Calculations on Zr2Ru5InB2 (space group P4/mbm) with DFT (r2SCAN) yield an imaginary part of the interband dielectric function at 0.5 eV of 51, an imaginary part of the interband dielectric function at 0.75 eV of 27, an imaginary part of the interband dielectric function at 1 eV of 24, an imaginary part of the interband dielectric function at 1.25 eV of 25, an imaginary part of the interband dielectric function at 1.5 eV of 18 and an imaginary part of the interband dielectric function at 2 eV of 20.
Calculations on HoRhGe (space group Pnma) with DFT (r2SCAN) yield an imaginary part of the interband dielectric function at 0.5 eV of 37, an imaginary part of the interband dielectric function at 0.75 eV of 34, an imaginary part of the interband dielectric function at 1 eV of 30, an imaginary part of the interband dielectric function at 1.25 eV of 24, an imaginary part of the interband dielectric function at 1.5 eV of 19 and an imaginary part of the interband dielectric function at 2 eV of 14.
Calculations on ScNi₅Al₂ (space group I4/mmm) with DFT (r2SCAN) yield an imaginary part of the interband dielectric function at 0.5 eV of 51, an imaginary part of the interband dielectric function at 0.75 eV of 32, an imaginary part of the interband dielectric function at 1 eV of 35, an imaginary part of the interband dielectric function at 1.25 eV of 36, an imaginary part of the interband dielectric function at 1.5 eV of 28 and an imaginary part of the interband dielectric function at 2 eV of 27.
With DFT (r2SCAN), we obtain for Hf₂Ta₂Rh (space group I4/mmm) an imaginary part of the interband dielectric function at 3 eV of 16 and an imaginary part of the interband dielectric function at 5 eV of 11.
With DFT (r2SCAN), we obtain for Na₂PdPb (space group C2/m) an imaginary part of the interband dielectric function at 3 eV of 7.2 and an imaginary part of the interband dielectric function at 5 eV of 3.4.
With DFT (r2SCAN), we obtain for ordered Sc₂Sn₀.₅Ge₀.₅C (space group P6̄m2) an imaginary part of the interband dielectric function at 0.5 eV of 3.6, an imaginary part of the interband dielectric function at 0.75 eV of 3.0, an imaginary part of the interband dielectric function at 1 eV of 5.6, an imaginary part of the interband dielectric function at 1.25 eV of 14, an imaginary part of the interband dielectric function at 1.5 eV of 24 and an imaginary part of the interband dielectric function at 2 eV of 18.
Calculations on Sc₆SnGe₂S₃ (space group C2/m) with DFT (r2SCAN) yield an imaginary part of the interband dielectric function at 3 eV of 9.5 and an imaginary part of the interband dielectric function at 5 eV of 7.8.
Calculations on YZr₅ (space group Amm2) with DFT (r2SCAN) yield an imaginary part of the interband dielectric function at 0.5 eV of 74, an imaginary part of the interband dielectric function at 0.75 eV of 60, an imaginary part of the interband dielectric function at 1 eV of 43, an imaginary part of the interband dielectric function at 1.25 eV of 36, an imaginary part of the interband dielectric function at 1.5 eV of 33 and an imaginary part of the interband dielectric function at 2 eV of 28.
With DFT (r2SCAN), we obtain for TaRhIr (space group P6₃/mmc) an imaginary part of the interband dielectric function at 3 eV of 25 and an imaginary part of the interband dielectric function at 5 eV of 17.
With DFT (r2SCAN), we obtain for Zr₂RhAu (space group Amm2) an imaginary part of the interband dielectric function at 0.5 eV of 78, an imaginary part of the interband dielectric function at 0.75 eV of 56, an imaginary part of the interband dielectric function at 1 eV of 44, an imaginary part of the interband dielectric function at 1.25 eV of 34, an imaginary part of the interband dielectric function at 1.5 eV of 25 and an imaginary part of the interband dielectric function at 2 eV of 18.
With DFT (r2SCAN), we obtain for Ag₁₂Zn₃Ga (space group P4/mmm) an imaginary part of the interband dielectric function at 3 eV of 2.5 and an imaginary part of the interband dielectric function at 5 eV of 3.9.
Calculations on CdSnAsP (space group R3m) with r²SCAN+rVV10 yield an imaginary part of the interband dielectric function at 0.5 eV of 3.8, an imaginary part of the interband dielectric function at 0.75 eV of 2.5, an imaginary part of the interband dielectric function at 1 eV of 3.4, an imaginary part of the interband dielectric function at 1.25 eV of 5.2, an imaginary part of the interband dielectric function at 1.5 eV of 6.0 and an imaginary part of the interband dielectric function at 2 eV of 7.6.
With DFT (r2SCAN), we obtain for YScAuIn (space group F-43m) an imaginary part of the interband dielectric function at 0.5 eV of 52, an imaginary part of the interband dielectric function at 0.75 eV of 17, an imaginary part of the interband dielectric function at 1 eV of 16, an imaginary part of the interband dielectric function at 1.25 eV of 16, an imaginary part of the interband dielectric function at 1.5 eV of 16 and an imaginary part of the interband dielectric function at 2 eV of 12.
Calculations on LaPtP (space group P6̄m2) with DFT (r2SCAN) yield an imaginary part of the interband dielectric function at 3 eV of 12 and an imaginary part of the interband dielectric function at 5 eV of 9.0.
Calculations on ScAg2Ga (space group P63/mmc) with DFT (r2SCAN) yield an imaginary part of the interband dielectric function at 0.5 eV of 58, an imaginary part of the interband dielectric function at 0.75 eV of 40, an imaginary part of the interband dielectric function at 1 eV of 23, an imaginary part of the interband dielectric function at 1.25 eV of 15, an imaginary part of the interband dielectric function at 1.5 eV of 12 and an imaginary part of the interband dielectric function at 2 eV of 19.
With DFT (r2SCAN), we obtain for Pt₂SnSb (space group Pmma) an imaginary part of the interband dielectric function at 0.5 eV of 69, an imaginary part of the interband dielectric function at 0.75 eV of 46, an imaginary part of the interband dielectric function at 1 eV of 33, an imaginary part of the interband dielectric function at 1.25 eV of 31, an imaginary part of the interband dielectric function at 1.5 eV of 25 and an imaginary part of the interband dielectric function at 2 eV of 15.
Calculations on Ge3AsTe4 (space group Imm2) with r²SCAN+rVV10 yield an imaginary part of the interband dielectric function at 0.5 eV of 57, an imaginary part of the interband dielectric function at 0.75 eV of 79, an imaginary part of the interband dielectric function at 1 eV of 123, an imaginary part of the interband dielectric function at 1.25 eV of 84, an imaginary part of the interband dielectric function at 1.5 eV of 65 and an imaginary part of the interband dielectric function at 2 eV of 35.
Calculations on Y₄S₃ (space group R3̄m) with r²SCAN+rVV10 yield an imaginary part of the interband dielectric function at 0.5 eV of 72, an imaginary part of the interband dielectric function at 0.75 eV of 56, an imaginary part of the interband dielectric function at 1 eV of 38, an imaginary part of the interband dielectric function at 1.25 eV of 35, an imaginary part of the interband dielectric function at 1.5 eV of 20 and an imaginary part of the interband dielectric function at 2 eV of 8.3.
With DFT (r2SCAN), we obtain for TaVAl₂ (space group P4/mmm) an imaginary part of the interband dielectric function at 3 eV of 14 and an imaginary part of the interband dielectric function at 5 eV of 9.0.
With DFT (r2SCAN), we obtain for Li₂Sr₃ (space group P4₂/mnm) an imaginary part of the interband dielectric function at 0.5 eV of 96, an imaginary part of the interband dielectric function at 0.75 eV of 36, an imaginary part of the interband dielectric function at 1 eV of 18, an imaginary part of the interband dielectric function at 1.25 eV of 9.5, an imaginary part of the interband dielectric function at 1.5 eV of 5.5 and an imaginary part of the interband dielectric function at 2 eV of 2.4.
Calculations on HfRhPtAu (space group I4̄m2) with DFT (r2SCAN) yield an imaginary part of the interband dielectric function at 3 eV of 15 and an imaginary part of the interband dielectric function at 5 eV of 13.
With DFT (r2SCAN), we obtain for CaRh₂Zn₃ (space group P6/mmm) an imaginary part of the interband dielectric function at 0.5 eV of 57, an imaginary part of the interband dielectric function at 0.75 eV of 40, an imaginary part of the interband dielectric function at 1 eV of 28, an imaginary part of the interband dielectric function at 1.25 eV of 23, an imaginary part of the interband dielectric function at 1.5 eV of 23 and an imaginary part of the interband dielectric function at 2 eV of 14.
Calculations on Zr₂Ag₃Al₂ (space group Cmmm) with DFT (r2SCAN) yield an imaginary part of the interband dielectric function at 3 eV of 11 and an imaginary part of the interband dielectric function at 5 eV of 7.6.
Calculations on La2YSb3 (space group P-3m1) with r²SCAN+rVV10 yield an imaginary part of the interband dielectric function at 3 eV of 11 and an imaginary part of the interband dielectric function at 5 eV of 9.9.
With DFT (r2SCAN), we obtain for LaIrGe₂ (space group Immm) an imaginary part of the interband dielectric function at 3 eV of 13 and an imaginary part of the interband dielectric function at 5 eV of 12.
Calculations on MgAgAl3 (space group P21/m) with DFT (r2SCAN) yield an imaginary part of the interband dielectric function at 3 eV of 12 and an imaginary part of the interband dielectric function at 5 eV of 2.2.
With r²SCAN+rVV10, we obtain for AgSc₂InTe₄ (space group Cmcm) an imaginary part of the interband dielectric function at 3 eV of 15 and an imaginary part of the interband dielectric function at 5 eV of 8.1.
Calculations on VNiPt (space group Pmmm) with DFT (r2SCAN) yield an imaginary part of the interband dielectric function at 3 eV of 25 and an imaginary part of the interband dielectric function at 5 eV of 7.6.
With DFT (r2SCAN), we obtain for Sr₂Pd₆ZnAs (space group C2/m) an imaginary part of the interband dielectric function at 3 eV of 12 and an imaginary part of the interband dielectric function at 5 eV of 4.0.
Calculations on ordered LaPd₂Sb₀.₅As₁.₅ (space group P4̄m2) with DFT (r2SCAN) yield an imaginary part of the interband dielectric function at 3 eV of 10 and an imaginary part of the interband dielectric function at 5 eV of 8.1.
With DFT (r2SCAN), we obtain for CaPtIn3 (space group I4mm) an imaginary part of the interband dielectric function at 0.5 eV of 26, an imaginary part of the interband dielectric function at 0.75 eV of 18, an imaginary part of the interband dielectric function at 1 eV of 19, an imaginary part of the interband dielectric function at 1.25 eV of 18, an imaginary part of the interband dielectric function at 1.5 eV of 15 and an imaginary part of the interband dielectric function at 2 eV of 16.
Calculations on Ti₅VZn₂ (space group I4/mmm) with DFT (r2SCAN) yield an imaginary part of the interband dielectric function at 3 eV of 16 and an imaginary part of the interband dielectric function at 5 eV of 6.3.